r²SCAN with HSE06 band edges gives a V_O center in tetragonal BaTiO3 (Wyck. 1b, frac. coords. 0.5 0.5 0.04) (remark: further charges may be stable; By its imaginary polar vibration the perfect crystal would distort at 0 K, and these numbers are for the undistorted form) a zero phonon line (hole capture at charge +1) of 3.11 eV, a relaxation energy (hole capture at charge +1) of 0.63 eV, a mean phonon energy (hole capture at charge +1) of 81 meV, a lower bound on the Huang Rhys factor (hole capture at charge +1) of 7.8, a classical barrier to nonradiative capture (hole capture at charge +1) of 2.45 eV and an emission peak if radiative (hole capture at charge +1) of 2.48 eV. r²SCAN+U+rVV10 predicts that TiBrCl (Pmn21) has an energy above hull of 6 meV/atom and a density of 3.54 g/cm³.